First-principles data

r2SCAN+rVV10 shifted to the HSE06 gap run on KScSiSe4 (P21/m) finished: computed blueshift of the absorption onset from the bandgap = 0.32 eV, direct absorption onset at α = 10 μm⁻¹ = 3.38 eV, direct absorption coefficient at 589 nm = 0.00 per μm, theoretical maximum power conversion efficiency of a 0.5 μm thick solar cell from direct absorption = 9.8 %
r2SCAN with spin–orbit coupling run on orthorhombic Ta₂SrN₄ (Cmcm) (remark: The undoped crystal's own electrons and holes change the coefficient by 10 μV/K or more up to 10¹⁸ per cm³ at 600 K and up to 10¹⁹ at 900 K, and the second set's often at heavier doping and lower temperature too. Those values, of which some even have their sign reversed, hang on the gap, and on giving electrons and holes the same relaxation time. r2SCAN usually makes a gap too narrow. HSE06 gives these bands a gap of 1.15 eV) finished: σ_a/τ (undoped, 300 K) = 1.8e-05 ×10¹⁸ per Ω m s, σ_a/τ (undoped, 600 K) = 0.028 ×10¹⁸ per Ω m s, σ_a/τ (undoped, 900 K) = 0.42 ×10¹⁸ per Ω m s, ratio of b-axis electrical conductivity to relaxation time at 300 K without doping = 7.4e-06 ×10¹⁸ per Ω m s, ratio of b-axis electrical conductivity to relaxation time at 600 K without doping = 0.012 ×10¹⁸ per Ω m s, ratio of b-axis electrical conductivity to relaxation time at 900 K without doping = 0.17 ×10¹⁸ per Ω m s
r²SCAN run on tetragonal AlAu₃Ca₂Ge₄ (P-4m2) finished: mean Bader atomic volume of calcium = 14.2 Å^3, mean Bader atomic volume of gold = 25.9 Å^3, mean Bader atomic volume of aluminum = 9.5 Å^3, mean Bader atomic volume of germanium = 21.4 Å^3
r2SCAN+rVV10 run on tetragonal SnCdP₂ (P-4m2), temperature: 300 finished: maximum directional lattice thermal conductivity at 300 K from the Boltzmann transport equation with r2SCAN = 20.44 W m-1 K-1, isotopically pure average lattice thermal conductivity at 300 K (r2SCAN, BTE) = 20.81 W m-1 K-1, 4ph scattering rate Γ_4ph normalised by the total rate for heat-carrying modes at 300 K (BTE with r2SCAN force constants) = 21.0 %, phonon mean free path at 50% cumulative lattice thermal conductivity at 300 K (BTE, r2SCAN) = 172.7 nm, lattice thermal conductivity along the a axis at 300 K from the Boltzmann transport equation with r2SCAN = 20.44 W m-1 K-1, b-axis κ_l at T = 300 K obtained by solving the BTE with the r²SCAN functional = 20.44 W m-1 K-1 [experiment: SnCdP2 (chalcopyrite, I-42d): thermal conductivity = 14 W/(m K) (300 K)]
r2SCAN with HSE06 band edges run on tetragonal Zn₃Mg₂SeS₄ (I-4m2), Co_{Mg} defect (remark: further charges may be stable) finished: spectral width of the emission at T = 300 K (h⁺ capture, initial q = -1) = 0.31 eV
r²SCAN run on trigonal In₂VZr₃C₂ (P3m1) finished: net spin moment = 0.0 μ_B/atom
HSE06 run on KAgTeF6 (P3) finished: computed smallest direct band-gap energy E_g,dir = 5.41 eV, computed band gap with SOC = 5.10 eV, computed SOC-corrected minimum direct gap = 5.26 eV
HSE06 run on tetragonal CuCa₂SrN (P4/mmm) finished: density of states within about 0.2 eV of the Fermi energy = 0.475 states/eV per atom
r²SCAN run on wurtzite InAs (P6₃mc), +1.6% uniaxial strain along [0001] finished: softest optical mode frequency at q = 0 (negative if unstable) = 43.61 cm⁻¹
r²SCAN run on tetragonal Au₂USi₂ (P4/nmm) finished: DOS at E_F = 0.44 per eV per atom
HSE06 run on monoclinic Ba₃Si₄P₆ (P2₁/m), (011) face, 2 Ba termination above Si, from the bulk band edges finished: E_vac − E_CBM = 2.7 eV
r2SCAN+rVV10 run on trigonal W₂HfO₈ (P-3m1) (remark: has imaginary modes) finished: minimum phonon frequency (negative if imaginary) = -20 cm⁻¹, highest phonon frequency ω_max = 1059 cm⁻¹
r2SCAN+rVV10 with HSE06 band edges run on RuO₂ (101) contact to BaMgF₄ (010) (remark: this method failed a lab check: a barrier's change between two metals on one substrate) finished: electron Schottky barrier = 4.35 eV, hole Schottky barrier = 5.11 eV
LDA run on AuBi (Cmcm) finished: softest optical mode frequency at q = 0 (negative if unstable) = 50.99 cm⁻¹
r²SCAN run on cubic Ru₂MnAs (Fm-3m) finished: net spin moment = 1.0 μ_B/atom
r2SCAN+rVV10 run on triclinic C₁₃H₁₁NSSe (P-1) finished: B/G ratio = 2.18, longitudinal sound velocity v_L = 3.42 km s⁻¹, transverse sound velocity = 1.83 km s⁻¹, average speed of sound = 2.04 km s⁻¹, Debye temperature T_D = 278 K, minimum lattice thermal conductivity κ_min = 0.82 W m-1 K-1